{"formula": "HfRhSi", "sg": "Pnma", "xc": "r²SCAN", "average Bader volume per Hf atom [Å^3]": 13.3, "average Bader volume per Rh atom [Å^3]": 18.6, "average Bader volume per Si atom [Å^3]": 14.9}
{"formula": "Sc₂Ni₂SnTe", "sg": "I-42d", "xc": "r²SCAN+rVV10", "magnetic moment per atom [μB/atom]": 0.00}
{"formula": "ZrGeTe3Se", "sg": "Cmc21", "xc": "r²SCAN+rVV10 shifted to the HSE06 gap", "refractive index for 589 nm light polarised parallel to the a-axis": 3.66, "RI at 589 nm (along b)": 3.66, "refractive index at 589 nm for light polarized along c": 4.64}
{"formula": "La2Sb2O7", "sg": "P1", "xc": "r²SCAN", "electron occupation of the 5p subshell per antimony atom": 1.3, "occupied Sb 5p band center relative to the valence band maximum [eV]": -4.50, "electron occupation of the 2p subshell per oxygen atom": 4.9, "occupied O 2p band center relative to the valence band maximum [eV]": -2.78}
{"formula": "MgGa₂/Si(110) metal-semiconductor junction", "xc": "r²SCAN with HSE06 band edges", "remark": "this method failed its lab check", "barrier height Φ_Bn [eV]": 0.69, "barrier height Φ_Bp [eV]": 0.42}
{"formula": "Ni₉Ge₂S₂", "sg": "I-4m2", "xc": "r²SCAN", "reflectivity at 450 nm [%]": 54, "reflectivity at 550 nm [%]": 64, "reflectivity at 633 nm [%]": 68, "reflectivity at 650 nm [%]": 68}
{"formula": "SiSSe", "sg": "P21/c", "case": "+2% uniaxial strain along [001], other dimensions held", "xc": "PET-OMAD-S+D3(BJ) (machine-learned potential)", "elastic strain energy [meV per atom]": 2.030, "uniaxial stress (tension positive) [GPa]": 1.403}
{"formula": "SrCoO6Br", "sg": "P312", "xc": "PET-OMat-S (machine-learned potential)", "bulk modulus B [GPa]": 105}
{"formula": "CaZrNi2", "sg": "P4/mmm", "xc": "r²SCAN", "rigidity modulus [GPa]": 37.1, "elastic modulus (E) [GPa]": 96.4, "Poisson coefficient": 0.30, "crystallographic density D_x [g/cm3]": 5.64, "inverse volume compressibility [GPa]": 79.3, "universal elastic anisotropy index": 0.46}
{"formula": "Ca₂MnTiO₆", "sg": "P2₁/c", "xc": "r²SCAN+U", "electric field gradient V_zz at Ca [×10²¹ V/m²]": -2.02, "Ca quadrupolar asymmetry parameter η_Q": 0.68, "unsigned quadrupole coupling constant (QCC) of Ca [MHz]": 1.99, "highest zero-field quadrupole resonance frequency of the Ca nuclei [MHz]": 0.405, "electric field gradient V_zz at Mn [×10²¹ V/m²]": -0.29, "Mn quadrupolar asymmetry parameter η_Q": 0.24}
{"formula": "Lu₆PdIn₂", "sg": "P-62m", "xc": "LDA", "average DOS within approximately ±0.2 eV of the Fermi level [states/eV per atom]": 1.301}
{"formula": "Ta2Pt3Se8", "sg": "Pbam", "case": "Pt on Ta's site", "xc": "r²SCAN with HSE06 band edges", "number of unpaired electrons in the +2 charge state": 1, "number of unpaired electrons in the 0 charge state": 1, "number of unpaired electrons in the -1 charge state": 0.00}
{"formula": "monoclinic caesium hydrogen sulphate", "xc": "r²SCAN shifted to the HSE06 gap", "long-wavelength limit of the optical refractive index n_∞": 1.53, "high-frequency dielectric constant": 2.35, "optical constant n at 589 nm": 1.54, "Δn(λ → ∞)": 0.016, "birefringence Δn at 589 nm": 0.017, "V-number": 81}
{"formula": "BaTiO₃(110) [P4mm] covered by Co₂FeSi(110) [Fm-3m]", "xc": "r²SCAN+rVV10", "shortest film–substrate distance [angstrom]": 1.88, "interface dipole potential step ΔV [eV]": 1.22}
{"formula": "BaSb2F12", "sg": "P-1", "case": "O on F's site, site 2i at 0.13 0.46 0.85", "xc": "r²SCAN+rVV10 with HSE06 band edges", "remark": "further charges may be stable", "ZPL position for hole capture by a center of charge -1 [eV]": 4.26, "relaxation energy E_rel (hole capture, initial charge -1) [eV]": 1.71, "mean phonon energy ħω for hole capture at q = -1 [meV]": 43, "Huang–Rhys factor (lower bound) for hole capture in the -1 charge state": 39.4, "photoluminescence peak energy for radiative recombination of a valence-band hole with the defect in charge state -1 [eV]": 2.55}
{"formula": "Nb₂WTiO₈", "sg": "Cmmm", "xc": "r²SCAN", "lattice parameter a [angstrom]": 6.773, "unit-cell edge length b [angstrom]": 6.877, "unit-cell edge length c [angstrom]": 5.835, "crystallographic density D_x [g/cm3]": 6.665, "average nearest-neighbor distance [angstrom]": 1.951, "smallest interatomic separation [angstrom]": 1.903}
{"formula": "amorphous Al54Ba25Si16B5 oxide", "xc": "r²SCAN+rVV10", "remark": "a learned potential made the glass; this method failed its lab check; its conductivities tend to be low", "κ_AF at 100 K [W m-1 K-1]": 0.342, "κ_AF at 150 K [W m-1 K-1]": 0.475, "κ_AF at 200 K [W m-1 K-1]": 0.569, "κ_AF at 250 K [W m-1 K-1]": 0.636, "κ_AF at 400 K [W m-1 K-1]": 0.750, "κ_AF at 500 K [W m-1 K-1]": 0.787}
{"formula": "Ba₂IrO₄", "sg": "I4₁/acd", "xc": "r²SCAN", "average self-force constant of Ba [N/m]": 108, "average self-force constant of Ir [N/m]": 485, "average self-force constant of O [N/m]": 133}
{"formula": "InGaP₂(001) [P-4m2] [zincblende (100)] covered by MgGeP₂(001) [I-42d]", "xc": "r²SCAN+rVV10", "shortest cross-interface distance d_min [angstrom]": 2.34}
{"formula": "Zr₂Ga₃", "sg": "Fdd2", "xc": "r²SCAN", "ΔE_f [eV/atom]": -0.69}
{"formula": "CaAg₂GeSe₄", "sg": "Pmn2₁", "xc": "r²SCAN+rVV10", "ΔE_f [eV/atom]": -0.68}
{"formula": "K3Ba2RuO6", "sg": "C2/m", "xc": "r²SCAN", "ΔE to next VB (same spin) [eV]": 0.01}
{"formula": "CsGeO6Cl", "sg": "P312", "xc": "HSE06", "calculated lowest direct bandgap [eV]": 4.397}
{"formula": "Gd₇O₁₂", "sg": "R-3", "xc": "r²SCAN", "average Bader volume per Gd atom [Å^3]": 14.5, "average Bader volume per O atom [Å^3]": 14.8}